Within DFT-HSE06, the neutral point defect In_{Al} (next to 4 P) in Al₂In₅P₄Sb₃ [Cm] (supercell of 42 atoms) is found to have a theoretical gap between the highest occupied and lowest unoccupied levels of 0.166 eV. Within WC, the point defect P_{Te} (site 1 of 4) in Ge₄STe₃ [Cm] (substitution level 1/12) is found to have a theoretical gap between the highest occupied and lowest unoccupied levels of 0.000 eV. Within r2SCAN+rVV10, Cd substituting for Nb in Ba2LaNbO6 [C2/m] (1 in 4) is found to have a theoretical gap between the highest occupied and lowest unoccupied levels of 0.000 eV. The point defect Nb_{Hf} in Hf₂C [Fd-3m] (substitution level 1/32) was studied in optB88-vdW, where its theoretical gap between the highest occupied and lowest unoccupied levels equals 0.000 eV. The point defect Cs_{Sr} in Ru₂SrO₆ [P-31m] (25% Cs doping) was studied in DFT-PBEsol, where its theoretical gap between the highest occupied and lowest unoccupied levels equals 0.000 eV. Within DFT-HSE06, the neutral point defect V_{Al} (site 2 of 2) in AlB₂N₃ [Pm] (supercell of 48 atoms) is found to have a theoretical gap between the highest occupied and lowest unoccupied levels of 2.018 eV, a M_tot per cell of 1 Bohr magnetons and a highest spin moment of any atom of 0.296 Bohr magnetons.